Crystal	Space group	Functional	Result
CuAgAuGa	F-43m	r²SCAN	conventional cell volume 244.8 Å³; number of atoms in the cell 16; volume per atom 15.30 Å³
γ-indium monoselenide	-	r2SCAN+D3(BJ)	conventional cell volume (hexagonal axes) 354.8 Å³; number of atoms in the cell 12; volume per atom 29.56 Å³
Nb6AgHg3	Amm2	PBEsol	conventional cell volume (Z = 2) 365.0 Å³
PbFCl-type BaFI	-	rev-vdW-DF2	conventional cell volume (6 atoms) 174.3 Å³
Tl2WF6	P-3m1	r²SCAN	conventional cell volume (9 atoms) 150.6 Å³
Hf4CN3	Pm-3m	r²SCAN	conventional cell volume (8 atoms) 94.42 Å³
thulium vanadate (TmVO4)	I41/amd, #141	r²SCAN	conventional cell volume 307.0 Å³; number of formula units Z 4
Ta4NbW	P4/mmm, #123	r²SCAN	conventional cell volume 105.7 Å³; number of atoms in the cell 6; volume per atom 17.61 Å³
Hf2SnSTe5	Cm, #8	rVV10	conventional cell volume (Z = 2) 566.3 Å³
Pr5Co2In4	Pbam, #55	PBE	conventional cell volume 572.9 Å³; number of atoms in the cell 22
RbIn8As7Te2	P-4m2	r²SCAN	conventional cell volume 551.7 Å³; number of formula units Z 1
FeRu	P4/mmm	PBEsol	conventional cell volume (2 atoms) 23.41 Å³
LaYSn6	Fm-3m, #225	LDA	conventional cell volume 799.5 Å³; number of atoms in the cell 32
InAl3N3As	R3m, #160	HSE06	conventional cell volume (hexagonal axes) 341.6 Å³; number of formula units Z 3; volume per atom 14.23 Å³
MnPt4CoNi3	Imm2	PBEsol	conventional cell volume (18 atoms) 231.8 Å³
Zr4VSi3	I4/mcm, #140	r²SCAN	conventional cell volume (32 atoms) 579.8 Å³; volume per atom 18.12 Å³